We ran PBEsol on CsRbH₄N₂ (Pm) (using the CsKH₄N₂ cell parameters) and found that its softest optical mode frequency at q = 0 (negative if unstable) is 36.20 cm^-1, its direction-averaged optical dielectric constant is 2.943 and its long-wavelength refractive index n_∞ averaged over polarisation directions is 1.716.

When AuGaS₂ (I-42d) is calculated with r2SCAN, the softest optical mode frequency at q = 0 (negative if unstable) is -46.54 cm^-1.

When Cd3Hg2S4Te (Imm2) (-3% biaxial strain in the (100) plane) is calculated with PBEsol (remark: doubtful: it relaxed to a cell whose proportions differ from the given one's by over 8%), the softest optical mode frequency at q = 0 (negative if unstable) is 14.10 cm^-1.

When WH (P6₃/mmc) ((0001) biaxial strain, ε = -1.5%) is calculated with LDA, the softest optical mode frequency at q = 0 (negative if unstable) is 148.3 cm^-1.

When Fr4Br3I (Cmmm) is calculated with r2SCAN, the softest optical mode frequency at q = 0 (negative if unstable) is 16.93 cm^-1, the direction-averaged optical dielectric constant is 2.569 and the long-wavelength refractive index n_∞ averaged over polarisation directions is 1.603.

We ran r2SCAN on CsCdClBr₂ (P2₁/m) and found that its softest optical mode frequency at q = 0 (negative if unstable) is 34.96 cm^-1, its direction-averaged optical dielectric constant is 3.049 and its long-wavelength refractive index n_∞ averaged over polarisation directions is 1.746.

We ran HSEsol on Zn3Ir (I4/mmm) and found that its softest optical mode frequency at q = 0 (negative if unstable) is 102.1 cm^-1.

We ran PBEsol on NbNiAs (P-62m) and found that its softest optical mode frequency at q = 0 (negative if unstable) is 119.9 cm^-1, its basal-plane resistivity due to electron-phonon scattering at room temperature is 68.38 micro-ohm cm, its phonon resistivity ρ_ph parallel to c at room temperature is 38.67 micro-ohm cm, its electron-phonon coupling parameter is 0.437 and its electron mean free path λ (300 K) is 3.492 nm.